DFT results

Calculations on K2CdZrSe4 (P2/m) with r2SCAN+rVV10 yield a hole mass (along b) of 0.25 m_e, a hole mass (at 4° from a) of 0.98 m_e and a hole mass (at 4° from the normal to the ab plane) of 4.8 m_e.
Calculations on Y2ScInN4 (No. 139) with r²SCAN yield a volume of 13.5 Å³/atom.
Calculations on HfSi5C6 (No. 146) with GFN1-xTB (tight binding) yield a volume of 12.0 Å³/atom.
Calculations on Tl2AgPaTe4 (No. 10) with r2SCAN+rVV10 shifted to the HSE06 gap yield a calculated onset above band gap of 0.29 eV, an onset of direct absorption at 10 per μm of 1.66 eV, a direct absorption at 589 nm of 20 per μm and an efficiency of an ideal solar cell 0.5 μm thick by direct absorption of 21.4 %.